formula	symmetry	method	result
BaSr5Zr6O18	P-6m2	r²SCAN	unit-cell volume (30 atoms) 448.1 Å³; volume per atom 14.94 Å³
CsRbV2N4	F-43m	HSE	unit-cell volume 559.6 Å³; number of formula units Z 4; volume per atom 17.49 Å³
TaRu3	Pm-3m	r²SCAN	unit-cell volume (Z = 1) 58.28 Å³
TiFe4Ir	F-43m	r²SCAN	unit-cell volume (Z = 4) 308.2 Å³
Sr2IrNi	R3m	r2SCAN+rVV10	unit-cell volume (hexagonal axes, 12 atoms) 360.5 Å³
Nb3GaC2	P6_3/mmc	r2SCAN+rVV10	unit-cell volume (12 atoms) 159.1 Å³; volume per atom 13.26 Å³
NiPdPtGa	Pmmm	r²SCAN	unit-cell volume 54.56 Å³; number of atoms in the cell 4
VSn2Se6	C2/m	r2SCAN+D3(BJ)	unit-cell volume (Z = 2) 435.3 Å³; volume per atom 24.18 Å³
NdMn2Si2	I4/mmm	MACE-MPA-0 (machine-learned potential)	unit-cell volume 167.7 Å³; number of atoms in the cell 10; volume per atom 16.77 Å³
Sr3N2	P-3m1	r²SCAN	unit-cell volume (5 atoms) 126.5 Å³
Ca4Fe	Pm-3m	HISS	unit-cell volume 192.8 Å³; number of atoms in the cell 5
Pt2SnGe	Pmmn	r²SCAN	unit-cell volume 149.3 Å³; number of atoms in the cell 8
Si3C5	Cm	LDA	unit-cell volume (Z = 2) 178.3 Å³
rocksalt TaC	Fm-3m	GGA-PBE	unit-cell volume 89.84 Å³; number of formula units Z 4
RbFeO2	I-42d	GGA-PBE	unit-cell volume 276.2 Å³; number of formula units Z 4; volume per atom 17.26 Å³
Sb2S2Se	R-3m	SevenNet-0+D3(BJ) (machine-learned potential)	unit-cell volume (hexagonal axes, Z = 3) 362.9 Å³; volume per atom 24.19 Å³
Mg2TeS	Pm	GGA-PBEsol	unit-cell volume (12 atoms) 328.8 Å³; volume per atom 27.40 Å³
Fe3Rh4Si	I4/mmm	r²SCAN	unit-cell volume (Z = 2) 209.0 Å³; volume per atom 13.06 Å³
Cs3Ba2W2O8(AsO4)	P-1	r2SCAN0	unit-cell volume 857.6 Å³; number of formula units Z 2; volume per atom 21.44 Å³
pyrochlore Y2V2O7	-	r²SCAN	unit-cell volume (88 atoms) 999.7 Å³
KPb2PuBr8	P2/m	r2SCAN+U	unit-cell volume (Z = 1) 454.1 Å³
Cs2Mg3SnP4	P-3m1	HSE	unit-cell volume (20 atoms) 557.4 Å³
ScSi	Pm-3m	r²SCAN	unit-cell volume 36.58 Å³; number of formula units Z 1; volume per atom 18.29 Å³
Ag2CuAl2	Immm	PET-MAD-S 1.6 (machine-learned potential)	unit-cell volume (10 atoms) 154.5 Å³
Hf2TiNb3C2	P3m1	PET-OMat-S (machine-learned potential)	unit-cell volume (Z = 1) 128.8 Å³
Ca2NH	P-3m1	GGA-PBEsol	unit-cell volume 62.98 Å³; number of formula units Z 1
PtGe2	Pnnm	GGA-PBEsol	unit-cell volume (Z = 2) 104.7 Å³; volume per atom 17.45 Å³
BaMgSbF	P4/nmm	vdW-DF-C09	unit-cell volume (Z = 2) 202.8 Å³
Sr2NiAuAl4	Amm2	MACE-MPA-0 (machine-learned potential)	unit-cell volume 352.3 Å³; number of atoms in the cell 16
KMg3CdP3	Pmm2	LDA	unit-cell volume 178.8 Å³; number of formula units Z 1
TlCu2Te2	I4/mmm	r2SCAN+rVV10	unit-cell volume 242.6 Å³; number of atoms in the cell 10
LaHO2	P2_1/m	GGA-PBE	unit-cell volume 110.3 Å³; number of formula units Z 2